## Ag3 Rb1 S2 in P-3m1
DFT-r2SCAN results
unit cell volume: 173.8 Å³
number of formula units Z: 1
volume per atom: 28.97 Å³

## ScCuO2 in P-421m
optB88-vdW results
unit cell volume: 88.80 Å³
number of atoms in the cell: 8

## O3 Pb1 Ti1 in R-3
r2SCAN+rVV10 results
cell volume V (hexagonal axes): 516.3 Å³
number of atoms in the cell: 30

## C2 N1 Ta3 in R32
MACE-MPA-0 (machine-learned potential) results
unit-cell volume (hexagonal axes, 18 atoms): 205.7 Å³

## Au1 La3 N1 in Pnma
r2SCAN+rVV10 results
cell volume: 506.6 Å³
number of atoms in the cell: 20

## Ti2InN in P-3m1
DFT-r2SCAN results
unit cell volume: 232.5 Å³
number of formula units Z: 4
volume per atom: 14.53 Å³

## Al1 Mo4 Nb1 in P-3m1
DFT-HSE06 results
volume of the unit cell: 94.13 Å³
number of atoms in the cell: 6
volume per atom: 15.69 Å³

## MoAs2 in Cmc21
DFT-r2SCAN results
unit cell volume: 205.1 Å³
number of formula units Z: 4
volume per atom: 17.10 Å³

## Ag4 Ba1 Mg2 in I4/mmm
DFT (LDA) results
unit cell volume: 288.9 Å³
number of atoms in the cell: 14

## C1 Pb1 Sn2 in Pmn2$_1$
DFT-PBEsol results
volume of the conventional unit cell: 206.9 Å³
number of atoms in the cell: 8

## Al5 As2 N2 Sb1 in R3m
PET-OMAD-S (machine-learned potential) results
volume of the conventional unit cell (hexagonal axes): 544.3 Å³
number of formula units Z: 3

## Ce1 Mn1 O6 Sr2 in P2$_1$/c
r2SCAN+U results
unit-cell volume (20 atoms): 268.6 Å³
volume per atom: 13.43 Å³

## Mg2 Pt1 Si1 in P6$_3$/mmc
DFT-HSE06 results
volume of the conventional unit cell: 134.4 Å³
number of atoms in the cell: 8

## MoSi2-type Cr$_2$Al
PET-OMat-S (machine-learned potential) results
cell volume V (6 atoms): 77.17 Å³

## Li4AuCl3 in Pm-3m
DFT-HSE06 results
unit cell volume: 142.7 Å³
number of formula units Z: 1

## Ge3 Si2 Sn1 in P3m1
GFN1-xTB (tight binding) results
unit cell volume: 147.6 Å³
number of formula units Z: 1